CoAl(110) [Pm-3m]/NiAl(110) [Pm-3m] interface by r2SCAN+rVV10 => work of separation (WoS) 4.61 J m⁻², shortest film–substrate distance 2.44 Å, ΔΦ (CoAl relative to NiAl) 0.0555 eV
Bi2Se3(0001) [R-3m]/Cu2MgSiS4(010) [Pmn2_1] interface by r2SCAN+rVV10 => work of separation (WoS) 0.263 J m⁻², shortest film–substrate distance 3.35 Å, interface dipole (ID) 0.0615 eV
Bi2TeO5(100) [Aem2]/BeTe(110) [F-43m] interface by r2SCAN+rVV10 => work of separation (WoS) 0.70 J m⁻², shortest film–substrate distance 1.56 Å, interface dipole (ID) -1.65 eV
BN(100) [F-43m]/KMgF3(100) [Pm-3m] interface by r2SCAN+rVV10 => work of separation (WoS) 1.09 J m⁻², shortest film–substrate distance 1.43 Å, interface dipole (ID) 1.26 eV
La2Hf2O7(110) [Fd-3m]/Sr3BiN(110) [Pm-3m] interface by r2SCAN+rVV10 => work of separation (WoS) 0.83 J m⁻², shortest film–substrate distance 2.27 Å, interface dipole (ID) 0.59 eV
Bi2GeO5(100) [Cmc2_1]/La3TaO7(100) [Cmcm] interface by r2SCAN+rVV10 => work of separation (WoS) 1.53 J m⁻², shortest film–substrate distance 2.17 Å
AlP(110) [F-43m]/GeS(100) [Pnma] interface by r2SCAN+rVV10 => work of separation (WoS) 0.42 J m⁻², shortest film–substrate distance 2.37 Å, interface dipole (ID) 0.75 eV
AgCuS(010) [Cmcm]/AlInP2(100) [P-4m2] [zincblende (110)] interface, lattice match 3 by r2SCAN+rVV10 => work of separation (WoS) 1.12 J m⁻², shortest film–substrate distance 2.13 Å, interface dipole (ID) 0.460 eV
Ag(111) on top of IrO2(110) by r2SCAN+rVV10 => interfacial cleavage energy 1.81 J m⁻², work of adhesion (capped at twice the metal surface energy) 1.81 J m⁻², Young contact angle θ_Y 63 °, metal–substrate distance 1.62 Å
Pm-3m YMg(100) on P21/c HfO2(10-1) by r2SCAN+rVV10 (remark: this method failed a lab check: work of separation) => work of separation (WoS) 1.80 J m⁻²
PtCoO2(01-12) [R-3m]/WSi2(101) [I4/mmm] interface by r2SCAN+rVV10 => work of separation (WoS) 2.53 J m⁻², shortest film–substrate distance 1.72 Å, ΔΦ (PtCoO2 relative to WSi2) -0.200 eV
I-4 Ni3P(100) on P42/mnm MnO2(100) by r2SCAN+rVV10 (remark: this method failed a lab check: work of separation) => work of separation (WoS) 2.41 J m⁻²
YSF(10-10) [P6_3/mmc]/GaAs(110) [F-43m] interface by r2SCAN+rVV10 => work of separation (WoS) 0.731 J m⁻², shortest film–substrate distance 2.29 Å, interface dipole (ID) 0.00653 eV
Ti2GaN(10-10) [P6_3/mmc]/BaSiF6(11-20) [R-3m] interface by r2SCAN+rVV10 (remark: this method failed a lab check: work of separation) => work of separation (WoS) 0.31 J m⁻²
Ti(0001) [P6_3/mmc]/CeO2(111) [Fm-3m] interface by r2SCAN+rVV10 (remark: this method failed a lab check: work of separation) => work of separation (WoS) 3.74 J m⁻²
I-42m Cu2HgGeS4(001) on Pnnm FeP2(101) by r2SCAN+rVV10 => work of separation (WoS) 1.13 J m⁻², shortest film–substrate distance 2.26 Å, interface dipole (ID) -0.15 eV
HfSe2(0001) [P-3m1]/SrCO3(100) [Pnma] interface by r2SCAN+rVV10 => work of separation (WoS) 0.25 J m⁻², shortest film–substrate distance 2.96 Å, interface dipole (ID) -0.14 eV
I4/mcm Ta2B(101) on P42/mnm TiO2(100) by r2SCAN+rVV10 (remark: this method failed a lab check: work of separation) => work of separation (WoS) 2.43 J m⁻²
CsAgO(110) [I4/m]/CaCN2(11-20) [R-3m] interface by r2SCAN+rVV10 => work of separation (WoS) 0.78 J m⁻², shortest film–substrate distance 2.31 Å, interface dipole (ID) -1.90 eV
P42/mnm MgF2(100) on P212121 GeF2(011) by r2SCAN+rVV10 => work of separation (WoS) 0.530 J m⁻², shortest film–substrate distance 1.97 Å, interface dipole (ID) -0.0410 eV
ZrS3(001) [P2_1/m]/CuAlO2(11-20) [P6_3/mmc] interface by r2SCAN+rVV10 => work of separation (WoS) 0.483 J m⁻², shortest film–substrate distance 2.69 Å, interface dipole (ID) 0.00202 eV
P63/mmc Ru(0001) on F-43m InP(111)B by r2SCAN+rVV10 (remark: this method failed a lab check: work of separation) => work of separation (WoS) 3.63 J m⁻²
DyH2(110) [Fm-3m]/FeS2(100) [Pa-3] interface by r2SCAN+rVV10 (remark: this method failed a lab check: work of separation) => work of separation (WoS) 2.34 J m⁻²
CaO(100) [Fm-3m]/BN(110) [F-43m] interface by r2SCAN+rVV10 => work of separation (WoS) 0.417 J m⁻², shortest film–substrate distance 2.88 Å, interface dipole (ID) -0.296 eV